First-principles data

Crystal	Space group	Method	Result
Pb4SnSeTe4	R-3m	PET-OMat-S (machine-learned potential)	conventional cell volume (hexagonal axes) 1014 Å³; number of atoms in the cell 30
HgSnBi2	#59	PBEsol	conventional cell volume (Z = 2) 228.5 Å³